DFT results

Formula & Space group & Method & Result \\
\hline
Y$_{2}$La$_{2}$O & P4/mmm, tetragonal & BEEF-vdW & volume of the conventional unit cell (5 atoms) 132.3 Å³ \\
Sm2Ta2O7Cl2 & C2/m & r²SCAN & volume of the conventional unit cell (Z = 2) 375.4 Å³ \\
ScVMo2 & P2/m & SevenNet-l3i5 (machine-learned potential) & volume of the conventional unit cell 64.97 Å³; number of formula units Z 1; volume per atom 16.24 Å³ \\
Si$_{2}$C & Pm, monoclinic & PBEsol & volume of the conventional unit cell (12 atoms) 156.7 Å³ \\
MgZn$_{2}$O$_{3}$ & I4/mmm, tetragonal & PBEsol & volume of the conventional unit cell 115.6 Å³; number of formula units Z 2 \\
TiZrSb & I4/mmm, tetragonal & PET-OMat-S (machine-learned potential) & volume of the conventional unit cell 255.3 Å³; number of atoms in the cell 12 \\
ScInAl$_{2}$N$_{4}$ & C2/m, monoclinic & PBEsol & volume of the conventional unit cell 161.0 Å³; number of formula units Z 2 \\
CoPtAl$_{2}$ & Pmc2$_{1}$, orthorhombic & optB88-vdW & volume of the conventional unit cell (8 atoms) 111.9 Å³ \\
Co$_{3}$Cu & R-3m, rhombohedral & r²SCAN & volume of the conventional unit cell (hexagonal axes, Z = 3) 131.4 Å³; volume per atom 10.95 Å³ \\
Sr$_{2}$Cu$_{2}$O$_{5}$ & P4/mmm, tetragonal & r²SCAN & volume of the conventional unit cell (Z = 1) 111.2 Å³ \\
BaIr$_{2}$As$_{2}$ & I4/mmm, tetragonal & r2SCAN+rVV10 & volume of the conventional unit cell 211.7 Å³; number of formula units Z 2 \\
Mg$_{3}$Mn$_{4}$Fe$_{9}$As$_{8}$ & P4mm, tetragonal & r²SCAN & volume of the conventional unit cell (24 atoms) 363.6 Å³ \\
MnSeO$_{4}$ & Pnma, orthorhombic & r2SCAN+U+rVV10 & volume of the conventional unit cell 318.7 Å³; number of atoms in the cell 24 \\
Cs$_{2}$NaScCl$_{6}$ & R-3m, rhombohedral & r2SCAN+rVV10 & volume of the conventional unit cell (hexagonal axes) 1724 Å³; number of formula units Z 6 \\
GeBi$_{2}$Se$_{4}$ & R-3m, rhombohedral & LDA & volume of the conventional unit cell (hexagonal axes, Z = 3) 535.3 Å³ \\
1T-SnSe$_{2}$ & - & MACE-MPA-0+D3(BJ) (machine-learned potential) & volume of the conventional unit cell (3 atoms) 77.29 Å³; volume per atom 25.76 Å³ \\